Calculated properties

Compound  Symmetry  Case  Functional  Remark  Result  experiment
Cr2Mn3Al  P4/mmm  under an applied pressure of 10 GPa  HSE06  -  lowest zone-centre optic mode frequency (negative when imaginary) 171.1 cm^-1  -
double perovskite NaBa2O6I  -  -  PBEsol  -  lowest zone-centre optic mode frequency (negative when imaginary) 21.47 cm^-1; one-third of the trace of the high-frequency dielectric tensor 3.680; orientationally averaged refractive index in the long-wavelength limit 1.918; linear birefringence (e-ray index minus o-ray index) 0.000  -
InMoO4F  C2/m  -  r2SCAN  doubtful: two programs disagree under PBEsol  lowest zone-centre optic mode frequency (negative when imaginary) 11.52 cm^-1  -
YSF  Pnma  -  r2SCAN  -  lowest zone-centre optic mode frequency (negative when imaginary) 70.99 cm^-1; average lattice thermal conductivity at room temperature 6.829 W/mK; orientation-averaged phonon thermal conductivity at room temperature for isotopically pure material 6.839 W/mK  -
Co2C  Pnnm  +1.2% uniaxial strain along [100]  r2SCAN  -  lowest zone-centre optic mode frequency (negative when imaginary) 133.0 cm^-1  -
RhCu2  Cmcm  -  PBEsol  -  lowest zone-centre optic mode frequency (negative when imaginary) 108.3 cm^-1  -
Cu2ZnCl4  I-42m  -  GFN1-xTB (tight binding)  -  lowest zone-centre optic mode frequency (negative when imaginary) 69.17 cm^-1  -
calcite CaCO3  -  -  PBEsol  -  lowest zone-centre optic mode frequency (negative when imaginary) 103.5 cm^-1; average lattice thermal conductivity at room temperature 3.093 W/mK; κ_lat ⊥ c at room temperature 3.065 W/mK; lattice contribution to the c-axis thermal conductivity at room temperature 3.149 W/mK; orientation-averaged phonon thermal conductivity at room temperature for isotopically pure material 3.101 W/mK  thermal conductivity = 4.64 W/(m K) (calcite), thermal conductivity = 4.5 W/(m K) (calcite, in the basal plane, 300 K), thermal conductivity = 5.5 W/(m K) (calcite, along c, 273 K)
TaNbCN  Imm2  -  PBEsol  -  lowest zone-centre optic mode frequency (negative when imaginary) 149.3 cm^-1; λ 0.751; electron mean free path at room temperature 2.977 nm  -
Ti2TaW5  C2/m  +4.5% biaxial strain parallel to (001), zero out-of-plane strain  r2SCAN  -  lowest zone-centre optic mode frequency (negative when imaginary) 107.8 cm^-1  -
In4GaP4Sb  Imm2  -  MACE-MPA-0 (machine-learned potential)  -  lowest zone-centre optic mode frequency (negative when imaginary) 41.38 cm^-1  -
Sn7C  Cm  -  PBEsol  -  lowest zone-centre optic mode frequency (negative when imaginary) 15.53 cm^-1  -
Nb2Pd  I4/mcm  under biaxial strain of -0.8% in the (001) plane  HSE06  -  lowest zone-centre optic mode frequency (negative when imaginary) 69.50 cm^-1  -
BaPdCdGa  R3m  using the BaPdInGa cell parameters  r2SCAN  -  lowest zone-centre optic mode frequency (negative when imaginary) 58.94 cm^-1  -
BaSr3Pd  Pm-3m  -  PET-OMat-S (machine-learned potential)  -  lowest zone-centre optic mode frequency (negative when imaginary) 41.75 cm^-1  -
hexagonal Gd2O3  P-3m1  under biaxial strain of -2.4% in the (10-10) plane  rigid-ion Morse (force field)  -  lowest zone-centre optic mode frequency (negative when imaginary) 86.48 cm^-1  -
AuAlS2  R-3m  -  LDA  -  lowest zone-centre optic mode frequency (negative when imaginary) 86.26 cm^-1  -
Cs3RbN6Cl2  P4  -  r2SCAN  -  lowest zone-centre optic mode frequency (negative when imaginary) 38.92 cm^-1; one-third of the trace of the high-frequency dielectric tensor 2.595; orientationally averaged refractive index in the long-wavelength limit 1.611; linear birefringence (e-ray index minus o-ray index) -0.096  -
RhCo  C2/m  -  PBEsol  -  lowest zone-centre optic mode frequency (negative when imaginary) 118.7 cm^-1  -
D019 MoIr3  -  -  PBEsol  -  lowest zone-centre optic mode frequency (negative when imaginary) 105.3 cm^-1  -
Li2CdGeSe3Te  Cm  -  MACE-MPA-0 (machine-learned potential)  -  lowest zone-centre optic mode frequency (negative when imaginary) 44.70 cm^-1  -
Ti2ZrS3Se3  P3m1  under an applied pressure of 2 GPa  rVV10  -  lowest zone-centre optic mode frequency (negative when imaginary) 30.50 cm^-1  -
HgZn3S3Te  P3m1  -  Stillinger-Weber (force field)  -  lowest zone-centre optic mode frequency (negative when imaginary) 49.36 cm^-1  -
Ga3AlNAs3  P3m1  -  r2SCAN  -  lowest zone-centre optic mode frequency (negative when imaginary) 51.31 cm^-1  -
YAgS2  P2/m  -  r2SCAN  -  lowest zone-centre optic mode frequency (negative when imaginary) 28.89 cm^-1; one-third of the trace of the high-frequency dielectric tensor 6.182; orientationally averaged refractive index in the long-wavelength limit 2.486  -
Cd5S2Se3  R3m  +1% biaxial strain in the (0001) plane, other dimensions held  PET-OMat-S (machine-learned potential)  -  lowest zone-centre optic mode frequency (negative when imaginary) 26.09 cm^-1  -
CdCN2  I-42d  using the ZnCN2 cell parameters  PBEsol  -  lowest zone-centre optic mode frequency (negative when imaginary) -79.41 cm^-1; orientationally averaged refractive index in the long-wavelength limit 2.076; linear birefringence (e-ray index minus o-ray index) 0.385  -
CrSe  P63/mmc  -  r2SCAN  not the ground state  lowest zone-centre optic mode frequency (negative when imaginary) 126.8 cm^-1  -
In2AlNAs2  P3m1  using the In2AlNSb2 cell parameters  PBEsol  -  lowest zone-centre optic mode frequency (negative when imaginary) 47.28 cm^-1  -
Ag2CuSiSSe3  Cm  -  PBEsol  -  lowest zone-centre optic mode frequency (negative when imaginary) 41.24 cm^-1  -
Ti3Mo3SnGe  R3  -  PET-MAD-S 1.6 (machine-learned potential)  -  lowest zone-centre optic mode frequency (negative when imaginary) 118.3 cm^-1  -
AgSnBi  F-43m  -  r2SCAN  -  lowest zone-centre optic mode frequency (negative when imaginary) 40.03 cm^-1  -